Calculated properties

Q: What does r²SCAN+SOC give for conduction electrons in S$_{4}$SeSr$_{5}$ [C2/m, monoclinic]?
A: The highest power factor over relaxation time (300 K) is 10 ×10¹⁰ W/(m K² s), the highest power factor over relaxation time (600 K) is 29 ×10¹⁰ W/(m K² s) and the highest power factor over relaxation time (900 K) is 51 ×10¹⁰ W/(m K² s).

Task: estimate the r2SCAN result for ZnAl2Se4 [I-4].
Answer: elastic constant (C16) 0.8 GPa

Q: What does r²SCAN+rVV10 give for KGa2Cl7 [Pna21]?
A: The electron effective mass is 0.64 m_e.

Task: estimate the r²SCAN+rVV10 result for RhBr$_{3}$ (rhodium tribromide) [C2/m, monoclinic] (T/K = 300).
Answer: lattice thermal conductivity 5.3 W/(m K), isotopically pure lattice thermal conductivity 5.4 W/(m K), lattice thermal conductivity in 100 nm grains 3.4 W/(m K), lattice thermal diffusivity 3.5 mm²/s, isochoric heat capacity 1.52 MJ/(m³ K) and heat capacity weighted anharmonic linewidth percent of frequency 0.78